| Compound | Symmetry | System | Functional | Mean distance from Rb to its 12 nearest neighbours [Å] |
|---|---|---|---|---|
| orthorhombic Nb$_{2}$KRbO$_{6}$ | #38 | 2 + 2 superlattice | HSE06 | 2.884 |